First-principles data

Sc3ZrN4 (Pm-3m) (spin-orbit: if heavy) was studied in r2SCAN meta-GGA, where its phonon-limited resistivity at 300 K along the best direction in r2SCAN, with any correction for spin-orbit coupling equals 11.74 μΩ cm, its ratio of the highest to the lowest resistivity by direction in r2SCAN, with any correction for spin-orbit coupling equals 1.00, its phonon-limited resistivity at 77 K by Ziman's formula in r2SCAN, with any correction for spin-orbit coupling equals 0.45 μΩ cm, its rise of the phonon-limited resistivity with temperature at 300 K in r2SCAN, with any correction for spin-orbit coupling equals 0.523 % per K, its Drude lifetime of the electrons at 300 K in r2SCAN, with any correction for spin-orbit coupling equals 16.9 fs and its plasma energy in r2SCAN, with any correction for spin-orbit coupling equals 4.96 eV.